[DFT (r2SCAN)] CoMnTi2 (Fm-3m): real permittivity ε′ at 633 nm = 14, ε″(633 nm) = 31
[DFT (r2SCAN)] CoIrSc2 (P4/mmm): average Bader volume of Sc = 10.1 Å³, average Bader volume of Co = 19.7 Å³, average Bader volume of Ir = 24.4 Å³